revTPSS run on strontium calcium nickel carbide (SrCa3Ni4C4) (space group #121) (remark: doubtful: it includes the strain energy of another functional's geometry) finished: mixing energy relative to CaNiC and SrNiC in the P42/mmc structure = 4.794 meV per atom